Simulation summary

| Formula | Space group | Case | Method | Surface ionization energy [eV] | experimental value |
|---|---|---|---|---|---|
| ZnO (zinc monoxide) | P63mc | (10-10) surface plane, outermost layer Zn3O3, subsurface Zn3O3, from the bulk band edges | r²SCAN | 6.15 | ZnO (zincite, P63mc): surface ionisation energy = 7.8 eV (film, nanostructure, nanocrystalline coating, surface not cleaned in vacuum, XPS valence band edge) |
| K5H3F2 | C2/m | (0 1 0) surface plane, 7.7 Å film | HSE | 4.07 | - |